Task: estimate the DFT (r2SCAN) result for ZrAl8C7 (R-3m).
Answer: compressive thermal stress along a per unit temperature rise in a fixed cell at room temperature 2.8 MPa/K, compressive thermal stress along b per unit temperature rise in a fixed cell at room temperature 2.8 MPa/K and thermal pressure coefficient along the c axis at room temperature 3.6 MPa/K

Q: What does r2SCAN+U give for ZnMnGeO4 (Pnma)?
A: The compressive thermal stress along a per unit temperature rise in a fixed cell at room temperature is 3.9 MPa/K, the compressive thermal stress along b per unit temperature rise in a fixed cell at room temperature is 3.6 MPa/K and the thermal pressure coefficient along the c axis at room temperature is 3.8 MPa/K.

Task: estimate the DFT (r2SCAN) result for dicobalt boride (I4/mcm).
Answer: compressive thermal stress along a per unit temperature rise in a fixed cell at room temperature 9.0 MPa/K, compressive thermal stress along b per unit temperature rise in a fixed cell at room temperature 9.0 MPa/K and thermal pressure coefficient along the c axis at room temperature 5.7 MPa/K